CoNi2Pt2 (I4mm) by EAM (force field) => volume of the unit cell 122.5 Å³, number of formula units Z 2, volume per atom 12.25 Å³
Zr2Ti2Zn2GaSi (C222) by PET-MAD-S 1.6 (machine-learned potential) => volume of the unit cell (Z = 2) 266.2 Å³
CdLi2Se2 (P4_2/nmc) by r²SCAN+rVV10 => volume of the unit cell 221.1 Å³, number of atoms in the cell 10, volume per atom 22.11 Å³
AsClS (P3m1) by HSE06+D3(BJ) => volume of the unit cell (Z = 1) 64.33 Å³, volume per atom 21.44 Å³
MgNOY (P4/mmm) by SCAN => volume of the unit cell 50.52 Å³, number of formula units Z 1, volume per atom 12.63 Å³
Ge2Sb2Te5 (Cm) by DFT-PBEsol => volume of the unit cell (Z = 2) 538.7 Å³
ScCu5Zn7 (Imm2) by DFT-r2SCAN => volume of the unit cell 354.9 Å³, number of formula units Z 2
NaCoRuCl6 (C2) by r²SCAN+U => volume of the unit cell 410.4 Å³, number of atoms in the cell 18, volume per atom 22.80 Å³
Cs2S3TeZn3 (Cc) by r²SCAN+rVV10 => volume of the unit cell (Z = 4) 989.3 Å³
CMo3N3Zr (Amm2) by DFT-PBEsol => volume of the unit cell 166.9 Å³, number of atoms in the cell 16
O13Zr8 (R-3) by vdW-DF2 => volume of the unit cell (hexagonal axes) 976.3 Å³, number of atoms in the cell 63
I7Nb2 (C2) by r²SCAN+rVV10 => volume of the unit cell 1306 Å³, number of atoms in the cell 36
monoclinic LiO2Y (P2_1/c) by DFT-HSE06 => volume of the unit cell (Z = 4) 206.6 Å³, volume per atom 12.91 Å³
Na4O10Pa3 (I4/mmm) by DFT-r2SCAN => volume of the unit cell 553.9 Å³, number of atoms in the cell 34
AuI (P4_2/ncm) by r²SCAN+D4 => volume of the unit cell (Z = 4) 262.7 Å³
GaAl2Sb3 (Cc) by DFT-PBEsol => volume of the unit cell 698.0 Å³, number of formula units Z 4